Formula  Symmetry  Case  Method  Remark  Result
MgCu2GeSeTe3  Cm  -  PBEsol  -  lowest Γ-point phonon frequency excluding acoustic modes (imaginary reported as negative) 43.46 cm⁻¹
V$_4$Mo$_3$Pd  P4/mmm, no. 123  -  r2SCAN  -  imaginary part of the interband dielectric function at 3 eV 22; imaginary part of the interband dielectric function at 5 eV 11
Tb$_3$Al  Pm$\bar{3}$m, no. 221  -  r2SCAN  -  elastic stiffness C11 88.7 GPa; elastic stiffness C12 32.7 GPa; elastic stiffness C44 41.3 GPa
LaY  R3m, no. 160  -  r2SCAN  -  formation enthalpy 0.00 eV per atom
Li$_2$InVF$_6$  P1, no. 1  -  HSE06  -  largest sphere-integrated V moment magnitude 1.50 μ_B
Li2PtO2  Immm  on the lattice of Li2NiO2  TASK  -  calculated lowest direct band-gap energy E$_{dir}$ 2.565 eV
InVO4  P-1  -  r2SCAN+rVV10  -  net magnetization 0.00 μ_B/atom
Ca$_2$ScAg$_3$  P4/mmm, no. 123  -  HSE06  -  bulk modulus B 46 GPa
In$_4$AsP$_3$  P$\bar{4}$3m, no. 215  mobile electrons  r2SCAN with spin–orbit coupling  -  Seebeck coefficient at room temperature and a carrier concentration of 1e+18 cm⁻³ -157 uV/K; Seebeck coefficient at room temperature and a carrier concentration of 1e+19 cm⁻³ -49 uV/K
PbTa$_4$O$_{11}$  R32, no. 155  -  r2SCAN  -  Pb phonon band center 69 cm⁻¹; Ta phonon band center 176 cm⁻¹; O phonon band center 453 cm⁻¹
Mn$_6$SnPo$_4$  I4/mmm, no. 139  -  r2SCAN+rVV10  -  ρ$_{calc}$ 6.88 g/cm3; cohesive energy 3.31 eV per atom
ScSI  Pmmn, no. 59  -  HSEsol  -  calculated E$_g$^dir 2.72 eV
Ti3Cr2  R-3m  -  LDA  -  lowest Γ-point phonon frequency excluding acoustic modes (imaginary reported as negative) 175.6 cm⁻¹
Ba$_3$SrIrO$_6$  R$\bar{3}$c, no. 167  (10$\bar{1}$1) facet, terminated by a half layer of Ba over O  r2SCAN  The ionisation energy lies outside the usual range, so it may be wrong  average surface formation energy 1.13 J/m^2; half the trace of the mean surface stress tensor (tensile positive) -0.1 N/m
Ti5Mn4Al  P4/mmm  -  r2SCAN  -  G-modulus 61.3 GPa; Young's modulus E 154 GPa; transverse contraction ratio 0.26; ρ$_{calc}$ 5.73 g/cm3; incompressibility K 105 GPa; universal elastic anisotropy (A$_U$) 0.15
Ga5P4Sb  Cm  -  PBEsol  doubtful: two programs disagree under PBEsol  orientationally averaged effective hole mass (harmonic average) 0.173 m0
MnSnS3  P21/m  spins ferromagnetic  rev-vdW-DF2  -  lattice parameter a 7.205 Å; b 3.622 Å; unit cell dimension c 9.049 Å; ρ$_{calc}$ 3.885 g/cm3; nearest-neighbor distance averaged over all atoms 2.400 Å; conventional-cell β 102.4 °
KCaYCl$_6$  P$\bar{3}$1c, no. 163  -  r2SCAN+rVV10  -  energy above hull (E$_{hull}$) 20 meV/atom; cohesive energy 4.37 eV per atom; ρ$_{calc}$ 2.31 g/cm3
VPt$_6$In  P4/mmm, no. 123  -  r2SCAN  -  modulus of the V atomic spin moment with SO coupling 1.34 μ_B
Ti3Te  -  (111) film, about 7 Å thick, with Hf for the outermost Ti  HSEsol+SOC  doubtful  calculated lowest direct band-gap energy E$_{dir}$ 0.272 eV
WMoTe2Se2  P-6m2  Se on Te's site, in the growth that favours it most  r2SCAN+rVV10 with HSE06 band edges  Its formation energy is below zero at every Fermi level, so either the crystal takes up this defect in bulk, or a competing phase that would limit it isn't listed  formation energy at the VBM for charge state 0 -0.12 eV
KHgBr$_2$Cl  P2$_1$/m, no. 11  -  r2SCAN+rVV10  -  m$_h$* (DOS) 2.4 m0; valence-band effective DOS at room temperature 9.4e+19 cm^-3; E(VB) − E(VB−1) 0.09 eV
ZnAl$_2$HfO$_6$  R3, no. 146  -  MACE-MPA-0 (machine-learned potential)  -  lowest Γ-point phonon frequency excluding acoustic modes (imaginary reported as negative) 130.9 cm⁻¹
Y2IrPdC  P4/mmm  -  r2SCAN  -  real part of the dielectric function at 633 nm -0.49; imaginary dielectric function ε$_2$(633 nm) 13